Simulation summary

According to PBE+U, MgMn3Ge2O8 [C2/m] has a net magnetic moment of 0.00 μB/formula unit.

According to DFT-PBE, LiSbF₆ [P312, trigonal] has a total spin moment per formula unit of 0.00 μB.

According to B3LYP, La16Bi16O47S [P1] has a total magnetic moment of 0.00 μB/formula unit.

According to DFT-PBE, Fe2PtNi [P2/m] (remark: another spin order may be lower) has a total spin moment of 6.49 μB per formula unit.